Simulation summary

## CaLaPtAg (Amm2)
r2SCAN results
conventional cell volume: 206.0 Å³
number of formula units Z: 2

## CuSnS2 (P4mm)
rev-vdW-DF2 results
unit cell volume (4 atoms): 80.81 Å³

## Ti2Pt2Ni2InAl (P-4m2)
r2SCAN+rVV10 results
unit cell volume: 116.2 Å³
number of atoms in the cell: 8

## TaIrCo4 (F-43m)
r2SCAN results
conventional cell volume: 295.7 Å³
number of formula units Z: 4

## Hf3Sn (Pm-3n)
r2SCAN results
unit cell volume (8 atoms): 172.1 Å³

## Be3MnSe4 (I-42m)
r2SCAN results
volume of the conventional unit cell: 305.1 Å³
number of formula units Z: 2

## HgMg3Te2Se2 (Amm2)
LDA results
cell volume V: 464.7 Å³
number of formula units Z: 2

## NiPd8B (C2/m)
PBEsol results
unit-cell volume: 542.4 Å³
number of atoms in the cell: 40